Calculated properties

## Ce2TeH4 [R-3m]
HSE results
unit cell volume (hexagonal axes): 333.5 Å³
number of formula units Z: 3

## half-Heusler TiRhSb [F-43m]
r²SCAN results
unit cell volume (Z = 4): 227.8 Å³

## Ti₂CoNi₂Si₄ [P3m1]
SevenNet-0 (machine-learned potential) results
unit cell volume (Z = 1): 124.3 Å³

## Mo₂Ru₃Al [Cmmm]
SevenNet-l3i5 (machine-learned potential) results
unit cell volume: 176.8 Å³
number of atoms in the cell: 12

## elpasolite K2LiScF6 [Fm-3m]
HSE results
unit cell volume (Z = 4): 549.6 Å³
volume per atom: 13.74 Å³

## palladium monoselenide [P4₂/m]
MACE-MPA-0 (machine-learned potential) results
unit cell volume: 334.9 Å³
number of formula units Z: 8

## AgAsSe₂ [R3̄m]
optB88-vdW results
unit cell volume (hexagonal axes): 262.9 Å³
number of atoms in the cell: 12

## ScB₃N₄ [Cm]
r²SCAN results
unit cell volume: 137.1 Å³
number of formula units Z: 2

## Ca₃NSb [Pm3̄m]
PET-OMAD-S+D3(BJ) (machine-learned potential) results
unit cell volume: 105.8 Å³
number of formula units Z: 1

## Zn2Sn2PBi2Sb [P1]
PET-OMat-S (machine-learned potential) results
unit cell volume: 253.5 Å³
number of formula units Z: 1

## Na7AgTe4 [P42/nmc]
r2SCAN+rVV10 results
unit cell volume: 726.5 Å³
number of formula units Z: 2

## Sr₃MoO₆ [C2/m]
MACE-MPA-0 (machine-learned potential) results
unit cell volume: 306.5 Å³
number of atoms in the cell: 20